## cubic Au2GaSc (space group Fm-3m)
PBEsol results
volume of the unit cell (Z = 4): 277.1 Å³

## full-Heusler Co2CrIn
r²SCAN results
volume of the unit cell: 210.9 Å³
number of formula units Z: 4

## hexagonal GeSb2Zr6 (space group P-62m)
PET-OMAD-S (machine-learned potential) results
volume of the unit cell (Z = 1): 190.9 Å³
volume per atom: 21.21 Å³

## bcc cobalt
LAK results
volume of the unit cell: 23.36 Å³
number of atoms in the cell: 2

## GeSi3 (space group P-4m2)
GFN1-xTB (tight binding) results
volume of the unit cell (4 atoms): 90.23 Å³

## ReMoSe4 (space group Cmmm)
PET-OMat-S (machine-learned potential) results
remark: doubtful: it relaxed to a cell whose proportions differ from the given one's by over 8%
volume of the unit cell (12 atoms): 263.0 Å³
volume per atom: 21.92 Å³

## cubic CdS4Yb2 (space group Fd-3m)
optB86b-vdW results
volume of the unit cell: 1368 Å³
number of formula units Z: 8

## Ti6C3N2H (space group C2/m)
r²SCAN results
volume of the unit cell (24 atoms): 236.9 Å³

## rhombohedral Cs3SeTaTe3 (space group R3m)
PET-OMat-S (machine-learned potential) results
volume of the unit cell (hexagonal axes): 1183 Å³
number of atoms in the cell: 24

## rhombohedral SSeW (space group R3m)
BEEF-vdW results
volume of the unit cell (hexagonal axes): 188.5 Å³
number of formula units Z: 3
volume per atom: 20.95 Å³

## tetragonal GaMg2Zr (space group P4/mmm)
r²SCAN results
volume of the unit cell (4 atoms): 77.80 Å³
volume per atom: 19.45 Å³

## trigonal Ce2H2STe (space group P-3m1)
PBEsol results
volume of the unit cell: 107.6 Å³
number of formula units Z: 1

## Fe2Ni2Ga (space group R-3m)
r²SCAN results
volume of the unit cell (hexagonal axes, 15 atoms): 174.8 Å³

## cubic BaGe2O6Pb (space group Fm-3m)
MACE-MPA-0 (machine-learned potential) results
volume of the unit cell (Z = 4): 492.7 Å³

## orthorhombic Bi2FeO6Ru (space group Pmm2)
PBE results
remark: doubtful
volume of the unit cell: 139.5 Å³
number of formula units Z: 1

## trigonal HgTlY (space group P-3m1)
r²SCAN results
volume of the unit cell (Z = 2): 154.6 Å³

## tetragonal BiCa5F10LiS2 (space group I4mm)
r²SCAN results
volume of the unit cell (Z = 2): 576.1 Å³

## orthorhombic BaZnO2 (barium zincate) (space group Cmcm)
r²SCAN+D3(BJ) results
volume of the unit cell: 244.8 Å³
number of formula units Z: 4

## orthorhombic B2ScW (space group Amm2)
r²SCAN+D3(BJ) results
volume of the unit cell: 89.48 Å³
number of formula units Z: 2
volume per atom: 11.18 Å³

## Rb2Pa2PuSe6 (space group C2/m)
r²SCAN+rVV10 results
volume of the unit cell (22 atoms): 752.6 Å³
volume per atom: 34.21 Å³

## trigonal Mo6Ta2W (space group P-31m)
PET-OMat-S (machine-learned potential) results
volume of the unit cell: 146.8 Å³
number of atoms in the cell: 9

## rhombohedral As3In7NP3 (space group R3m)
MACE-MPA-0 (machine-learned potential) results
volume of the unit cell (hexagonal axes): 1102 Å³
number of formula units Z: 3

## Ti5VPb2O (space group Cm)
SevenNet-0 (machine-learned potential) results
volume of the unit cell: 298.5 Å³
number of formula units Z: 2

## wurtzite AlAs (space group P63mc)
RPBE results
volume of the unit cell: 96.45 Å³
number of formula units Z: 2
volume per atom: 24.11 Å³